We ran r2SCAN+rVV10 on Bi2Ca3 in P-3m1, No. 164 and found that its vibrational contribution to the free energy at 50 K is 20 meV atom⁻¹, its vibrational contribution to the free energy at 100 K is 13 meV atom⁻¹, its vibrational contribution to the free energy at 200 K is -15 meV atom⁻¹, its vibrational contribution to the free energy at 298 K is -55 meV atom⁻¹, its vibrational contribution to the free energy at 600 K is -221 meV atom⁻¹ and its vibrational contribution to the free energy at 1000 K is -501 meV atom⁻¹.
When La2MgO6Ru in R-3, No. 148 is calculated with DFT (r2SCAN), the vibrational contribution to the free energy at 50 K is 59 meV atom⁻¹, the vibrational contribution to the free energy at 100 K is 57 meV atom⁻¹, the vibrational contribution to the free energy at 200 K is 46 meV atom⁻¹, the vibrational contribution to the free energy at 298 K is 27 meV atom⁻¹, the vibrational contribution to the free energy at 600 K is -67 meV atom⁻¹ and the vibrational contribution to the free energy at 1000 K is -250 meV atom⁻¹.
We ran DFT (r2SCAN) on GeNiZr in Pnma, No. 62 and found that its vibrational contribution to the free energy at 50 K is 34 meV atom⁻¹, its vibrational contribution to the free energy at 100 K is 31 meV atom⁻¹, its vibrational contribution to the free energy at 200 K is 16 meV atom⁻¹, its vibrational contribution to the free energy at 298 K is -11 meV atom⁻¹, its vibrational contribution to the free energy at 600 K is -134 meV atom⁻¹ and its vibrational contribution to the free energy at 1000 K is -358 meV atom⁻¹.
When Ca3N2 in C2/m, No. 12 is calculated with DFT (r2SCAN), the vibrational contribution to the free energy at 50 K is 49 meV atom⁻¹, the vibrational contribution to the free energy at 100 K is 47 meV atom⁻¹, the vibrational contribution to the free energy at 200 K is 36 meV atom⁻¹, the vibrational contribution to the free energy at 298 K is 15 meV atom⁻¹, the vibrational contribution to the free energy at 600 K is -87 meV atom⁻¹ and the vibrational contribution to the free energy at 1000 K is -280 meV atom⁻¹.
We ran DFT (r2SCAN) on K2PdH4 in I4/mmm and found that its vibrational contribution to the free energy at 50 K is 115 meV atom⁻¹, its vibrational contribution to the free energy at 100 K is 112 meV atom⁻¹, its vibrational contribution to the free energy at 200 K is 99 meV atom⁻¹, its vibrational contribution to the free energy at 298 K is 79 meV atom⁻¹, its vibrational contribution to the free energy at 600 K is -9 meV atom⁻¹ and its vibrational contribution to the free energy at 1000 K is -174 meV atom⁻¹.
When LaBS3 in P21/m is calculated with DFT (r2SCAN), the vibrational contribution to the free energy at 50 K is 53 meV atom⁻¹, the vibrational contribution to the free energy at 100 K is 50 meV atom⁻¹, the vibrational contribution to the free energy at 200 K is 33 meV atom⁻¹, the vibrational contribution to the free energy at 298 K is 8 meV atom⁻¹, the vibrational contribution to the free energy at 600 K is -108 meV atom⁻¹ and the vibrational contribution to the free energy at 1000 K is -317 meV atom⁻¹.
We ran r2SCAN+rVV10 on KPrS2 in R-3m and found that its vibrational contribution to the free energy at 50 K is 30 meV atom⁻¹, its vibrational contribution to the free energy at 100 K is 26 meV atom⁻¹, its vibrational contribution to the free energy at 200 K is 7 meV atom⁻¹, its vibrational contribution to the free energy at 298 K is -23 meV atom⁻¹, its vibrational contribution to the free energy at 600 K is -159 meV atom⁻¹ and its vibrational contribution to the free energy at 1000 K is -398 meV atom⁻¹.
We ran DFT (r2SCAN) on Ba3N8O6P6 in P-3, No. 147 and found that its vibrational contribution to the free energy at 50 K is 98 meV atom⁻¹, its vibrational contribution to the free energy at 100 K is 96 meV atom⁻¹, its vibrational contribution to the free energy at 200 K is 89 meV atom⁻¹, its vibrational contribution to the free energy at 298 K is 75 meV atom⁻¹, its vibrational contribution to the free energy at 600 K is 4 meV atom⁻¹ and its vibrational contribution to the free energy at 1000 K is -140 meV atom⁻¹.
When Ba6Ni5O15 in R32, No. 155 is calculated with r2SCAN+U, the vibrational contribution to the free energy at 50 K is 60 meV atom⁻¹, the vibrational contribution to the free energy at 100 K is 57 meV atom⁻¹, the vibrational contribution to the free energy at 200 K is 46 meV atom⁻¹, the vibrational contribution to the free energy at 298 K is 26 meV atom⁻¹, the vibrational contribution to the free energy at 600 K is -70 meV atom⁻¹ and the vibrational contribution to the free energy at 1000 K is -255 meV atom⁻¹.
When LiCrW2O8 in C2/c is calculated with r2SCAN+U, the vibrational contribution to the free energy at 50 K is 76 meV atom⁻¹, the vibrational contribution to the free energy at 100 K is 75 meV atom⁻¹, the vibrational contribution to the free energy at 200 K is 68 meV atom⁻¹, the vibrational contribution to the free energy at 298 K is 54 meV atom⁻¹, the vibrational contribution to the free energy at 600 K is -23 meV atom⁻¹ and the vibrational contribution to the free energy at 1000 K is -179 meV atom⁻¹.
When Cs2Gd6N2Te7 in C2/m is calculated with r2SCAN+rVV10, the vibrational contribution to the free energy at 50 K is 24 meV atom⁻¹, the vibrational contribution to the free energy at 100 K is 16 meV atom⁻¹, the vibrational contribution to the free energy at 200 K is -12 meV atom⁻¹, the vibrational contribution to the free energy at 298 K is -52 meV atom⁻¹, the vibrational contribution to the free energy at 600 K is -216 meV atom⁻¹ and the vibrational contribution to the free energy at 1000 K is -494 meV atom⁻¹.
When C3Ca3Se in P1, No. 1 is calculated with DFT (r2SCAN), the vibrational contribution to the free energy at 50 K is 67 meV atom⁻¹, the vibrational contribution to the free energy at 100 K is 65 meV atom⁻¹, the vibrational contribution to the free energy at 200 K is 52 meV atom⁻¹, the vibrational contribution to the free energy at 298 K is 31 meV atom⁻¹, the vibrational contribution to the free energy at 600 K is -71 meV atom⁻¹ and the vibrational contribution to the free energy at 1000 K is -260 meV atom⁻¹.
When LuWO4 in P2/c is calculated with r2SCAN+U, the vibrational contribution to the free energy at 50 K is 66 meV atom⁻¹, the vibrational contribution to the free energy at 100 K is 65 meV atom⁻¹, the vibrational contribution to the free energy at 200 K is 55 meV atom⁻¹, the vibrational contribution to the free energy at 298 K is 37 meV atom⁻¹, the vibrational contribution to the free energy at 600 K is -52 meV atom⁻¹ and the vibrational contribution to the free energy at 1000 K is -226 meV atom⁻¹.
When Ti2GeSi3 in C2221 is calculated with DFT (r2SCAN), the vibrational contribution to the free energy at 50 K is 47 meV atom⁻¹, the vibrational contribution to the free energy at 100 K is 46 meV atom⁻¹, the vibrational contribution to the free energy at 200 K is 36 meV atom⁻¹, the vibrational contribution to the free energy at 298 K is 17 meV atom⁻¹, the vibrational contribution to the free energy at 600 K is -83 meV atom⁻¹ and the vibrational contribution to the free energy at 1000 K is -273 meV atom⁻¹.
When C3H4CuN3S in P2_1/c, No. 14 is calculated with r2SCAN+rVV10, the vibrational contribution to the free energy at 50 K is 183 meV atom⁻¹, the vibrational contribution to the free energy at 100 K is 182 meV atom⁻¹, the vibrational contribution to the free energy at 200 K is 175 meV atom⁻¹, the vibrational contribution to the free energy at 298 K is 165 meV atom⁻¹, the vibrational contribution to the free energy at 600 K is 110 meV atom⁻¹ and the vibrational contribution to the free energy at 1000 K is -3 meV atom⁻¹.
When rutile MoO2 is calculated with r2SCAN+U, the vibrational contribution to the free energy at 50 K is 69 meV atom⁻¹, the vibrational contribution to the free energy at 100 K is 68 meV atom⁻¹, the vibrational contribution to the free energy at 200 K is 62 meV atom⁻¹, the vibrational contribution to the free energy at 298 K is 48 meV atom⁻¹, the vibrational contribution to the free energy at 600 K is -28 meV atom⁻¹ and the vibrational contribution to the free energy at 1000 K is -185 meV atom⁻¹.